DFT results

Crystal & Theory & Remark & Result \\
\hline
PtGa & DFT-r2SCAN & - & volume change on forming from the elements -13.68 %; heat of formation -130.40 kJ/mol; energy above competing phases -11.04 kJ/mol; Young's modulus 168.100 GPa; bulk modulus 191.4 GPa; shear modulus 62.1 GPa \\
NiGa5 & DFT-r2SCAN & - & volume change on forming from the elements -11.3 %; heat of formation -88.8 kJ/mol; energy above competing phases 14.4 kJ/mol; Young's modulus 136 GPa; bulk modulus 91 GPa; shear modulus 55 GPa \\
Ga-substituted PtIn2 (6 of 14 In sites) & DFT-r2SCAN & - & volume change on forming from the elements -3.09 %; heat of formation -0.5901 eV/atom; energy above competing phases 0.0273 eV/atom \\
Cu10Sb3 & DFT-r2SCAN & - & volume change on forming from the elements -11.7 %; heat of formation 108.0 kJ/mol; energy above competing phases 108 kJ/mol; Young's modulus 92.3 GPa; bulk modulus 114 GPa; shear modulus 34 GPa \\
Bi-substituted Cu3Sn (5 of 10 Sn sites) & DFT-r2SCAN & it fails the test of stability & volume change on forming from the elements -9.45 %; heat of formation 0.0999 eV/atom; energy above competing phases 0.1129 eV/atom \\
Pd-substituted PtAl (3 of 12 Pt sites) & DFT-r2SCAN & - & volume change on forming from the elements -6.96 %; heat of formation -1.08 eV/atom; energy above competing phases -0.013 eV/atom \\
Pd2Zn & DFT-r2SCAN & - & volume change on forming from the elements -2.96 %; heat of formation -141.6 kJ/mol; energy above competing phases -25.2 kJ/mol; Young's modulus 145 GPa; bulk modulus 165 GPa; shear modulus 54 GPa \\
Au9In4 with 7 of 36 Au atoms replaced by Pd and 8 of 16 In atoms by Al & DFT-r2SCAN & it fails the test of stability & volume change on forming from the elements -4.23 %; heat of formation -0.334 eV/atom; energy above competing phases 0.026 eV/atom \\